DFT results

HfRhIn in Cmcm
functional: r2SCAN
interband contribution to ε2 at 0.5 eV: 66
interband contribution to ε2 at 0.75 eV: 56
interband contribution to ε2 at 1 eV: 43
interband contribution to ε2 at 1.25 eV: 28
interband contribution to ε2 at 1.5 eV: 25
interband contribution to ε2 at 2 eV: 20

Sc6NiRh5 in Immm
functional: r2SCAN
average Bader volume of Sc: 10.2 Å^3
average Bader volume of Ni: 19.2 Å^3
average Bader volume of Rh: 23.3 Å^3

Cs2IrPdO6 in P-3m1, neutral hydrogen in an interstitial position, 30-atom cell
functional: mTASK
remark: not the ground state; doubtful
theoretical widest DOS gap near the Fermi level EF: 0.413 eV

LuPtGe in Pnma
functional: r2SCAN
shear modulus: 59.5 GPa
E: 156 GPa
lateral contraction ratio ν: 0.32
calculated density: 13.2 g cm⁻³
B: 139 GPa
elastic anisotropy index Aᵁ: 0.42